{"formula": "La6RhGe2", "sg": "#189", "xc": "DFT (r2SCAN)", "states at the Fermi level [per eV per atom]": 1.11}
{"formula": "CaCo2Si2", "sg": "#139", "xc": "DFT (r2SCAN)", "states at the Fermi level [per eV per atom]": 0.32}
{"formula": "Ni7GaSb2", "sg": "#139", "xc": "DFT (r2SCAN)", "states at the Fermi level [per eV per atom]": 0.53}
{"formula": "HfZr2Pd2", "sg": "#127", "xc": "DFT (r2SCAN)", "states at the Fermi level [per eV per atom]": 0.89}
{"formula": "Gd3Rh2Ag", "sg": "#123", "xc": "DFT (r2SCAN)", "states at the Fermi level [per eV per atom]": 0.60}
{"formula": "TiPdAuAl", "sg": "F-43m", "xc": "DFT (r2SCAN)", "states at the Fermi level [per eV per atom]": 0.56}
{"formula": "ScMnCoC2", "sg": "#119", "xc": "DFT (r2SCAN)", "states at the Fermi level [per eV per atom]": 0.47}
{"formula": "Ca6AuZn5", "sg": "#65", "xc": "DFT (r2SCAN)", "states at the Fermi level [per eV per atom]": 0.60}
{"formula": "TiCo2Sn2", "sg": "#59", "xc": "DFT (r2SCAN)", "states at the Fermi level [per eV per atom]": 0.29}
{"formula": "Ti2CrPd9", "sg": "#123", "xc": "DFT (r2SCAN)", "states at the Fermi level [per eV per atom]": 0.65}
{"formula": "Ca2LaAg3", "sg": "P4/mmm", "xc": "DFT (r2SCAN)", "states at the Fermi level [per eV per atom]": 0.83}
{"formula": "Y6RhS4", "sg": "#63", "xc": "DFT (r2SCAN)", "states at the Fermi level [per eV per atom]": 0.43}
{"formula": "Ba12RhPt5", "sg": "C2/m", "xc": "r²SCAN+rVV10", "states at the Fermi level [per eV per atom]": 0.40}
{"formula": "CrAl10", "sg": "#227", "xc": "DFT (r2SCAN)", "states at the Fermi level [per eV per atom]": 0.40}
{"formula": "Nb2CrFe", "sg": "#123", "xc": "DFT (r2SCAN)", "states at the Fermi level [per eV per atom]": 0.63}
{"formula": "YSc2Ga2", "sg": "#127", "xc": "DFT (r2SCAN)", "states at the Fermi level [per eV per atom]": 0.43}